{"compound": "Cr2B", "space_group": "Pnma", "method": "DFT-r2SCAN", "volume of the conventional unit cell [Å³]": 114.2, "number of atoms in the cell": 12}
{"compound": "C15 LaRh2", "space_group": "Fd-3m", "method": "DFT-PBEsol", "volume of the conventional unit cell (Z = 8) [Å³]": 435.3}
{"compound": "AlB4N3P2", "space_group": "Cm", "method": "GFN1-xTB (tight binding)", "volume of the conventional unit cell (20 atoms) [Å³]": 257.0}
{"compound": "Ru3RhCo2Al6", "space_group": "Cm", "method": "DFT-PBE", "volume of the conventional unit cell (24 atoms) [Å³]": 309.9, "volume per atom [Å³]": 12.91}
{"compound": "TaWMoAsP2", "space_group": "Cm", "method": "DFT (LDA)", "volume of the conventional unit cell (24 atoms) [Å³]": 357.8, "volume per atom [Å³]": 14.91}
{"compound": "Sc3O", "space_group": "R-3c", "method": "DFT-r2SCAN", "volume of the conventional unit cell (hexagonal axes) [Å³]": 425.3, "number of atoms in the cell": 24}
{"compound": "Na3WO4Cl", "space_group": "P4/nmm", "method": "PBE+U", "volume of the conventional unit cell [Å³]": 312.8, "number of atoms in the cell": 18, "volume per atom [Å³]": 17.38}
{"compound": "ZrS", "space_group": "P4/nmm", "method": "DFT-r2SCAN", "volume of the conventional unit cell (4 atoms) [Å³]": 72.04}
{"compound": "Cu2Al2SeSTe2", "space_group": "C2", "method": "DFT-PBEsol", "volume of the conventional unit cell [Å³]": 368.5, "number of formula units Z": 2}
{"compound": "Cs2S2", "space_group": "P63/mmc", "method": "r2SCAN+rVV10", "volume of the conventional unit cell (Z = 2) [Å³]": 282.7, "volume per atom [Å³]": 35.34}
{"compound": "Pb5STe4", "space_group": "R-3m", "method": "DFT-r2SCAN", "volume of the conventional unit cell (hexagonal axes) [Å³]": 992.3, "number of formula units Z": 3}
{"compound": "RhCo7", "space_group": "Fm-3m", "method": "DFT-HSE06", "volume of the conventional unit cell (32 atoms) [Å³]": 379.1}
{"compound": "CsKNa2S2", "space_group": "P4mm", "method": "DFT-r2SCAN", "volume of the conventional unit cell [Å³]": 169.6, "number of atoms in the cell": 6}
{"compound": "ScFe6Sn5Ge", "space_group": "P-6m2", "method": "DFT-r2SCAN", "volume of the conventional unit cell [Å³]": 214.8, "number of formula units Z": 1}
{"compound": "ZrRuFePb", "space_group": "F-43m", "method": "DFT-PBEsol", "volume of the conventional unit cell (16 atoms) [Å³]": 259.0, "volume per atom [Å³]": 16.19}
{"compound": "HfHg", "space_group": "P4/mmm", "method": "DFT-r2SCAN", "volume of the conventional unit cell (Z = 4) [Å³]": 173.7}
{"compound": "YVN2Br2", "space_group": "R3m", "method": "PET-OMAD-S+D3(BJ) (machine-learned potential)", "volume of the conventional unit cell (hexagonal axes) [Å³]": 303.8, "number of atoms in the cell": 18, "volume per atom [Å³]": 16.88}
{"compound": "ordered Sn2.5Ge0.5N4", "space_group": "R-3m", "method": "DFT-r2SCAN", "volume of the conventional unit cell (hexagonal axes, 42 atoms) [Å³]": 532.9}
{"compound": "Hf2N2O", "space_group": "C2/m", "method": "DFT-r2SCAN", "volume of the conventional unit cell [Å³]": 269.7, "number of atoms in the cell": 20}
{"compound": "HfRh", "space_group": "Cmcm", "method": "DFT-r2SCAN", "volume of the conventional unit cell [Å³]": 140.3, "number of atoms in the cell": 8, "volume per atom [Å³]": 17.53}
{"compound": "Rb2CaCl2I2", "space_group": "I4/mmm", "method": "DFT-PBEsol", "volume of the conventional unit cell (Z = 2) [Å³]": 518.7}
{"compound": "GeSi2", "space_group": "P-3m1", "method": "revPBE", "volume of the conventional unit cell (6 atoms) [Å³]": 133.0}
{"compound": "SmCu4Al8", "space_group": "I4/mmm", "method": "BEEF-vdW", "volume of the conventional unit cell (Z = 2) [Å³]": 405.9}
{"compound": "rock-salt NbC", "space_group": "Fm-3m", "method": "DFT-r2SCAN", "volume of the conventional unit cell [Å³]": 89.98, "number of formula units Z": 4}
{"compound": "alpha-Sn", "method": "DFT-PBEsol", "volume of the conventional unit cell (8 atoms) [Å³]": 279.8}
{"compound": "Zr6CrSn2", "space_group": "P-62m", "method": "DFT-r2SCAN", "volume of the conventional unit cell (Z = 1) [Å³]": 199.6, "volume per atom [Å³]": 22.18}
{"compound": "wurtzite BeO", "method": "SevenNet-l3i5 (machine-learned potential)", "volume of the conventional unit cell (Z = 2) [Å³]": 27.94}
{"compound": "Lu2Co3NiSi4", "space_group": "C222", "method": "DFT-PBEsol", "volume of the conventional unit cell [Å³]": 276.2, "number of formula units Z": 2}
{"compound": "Mg6La4CuAg", "space_group": "Fmm2", "method": "DFT-PBEsol", "volume of the conventional unit cell [Å³]": 1220, "number of formula units Z": 4}
{"compound": "WGa12Al6", "space_group": "R-3", "method": "DFT-r2SCAN", "volume of the conventional unit cell (hexagonal axes, Z = 3) [Å³]": 1007, "volume per atom [Å³]": 17.66}
{"compound": "WTaS4", "space_group": "R3m", "method": "PBE+D3(BJ)", "volume of the conventional unit cell (hexagonal axes, Z = 3) [Å³]": 322.2}
{"compound": "FeCoO2", "space_group": "P3m1", "method": "MACE-MPA-0 (machine-learned potential)", "volume of the conventional unit cell (12 atoms) [Å³]": 127.6}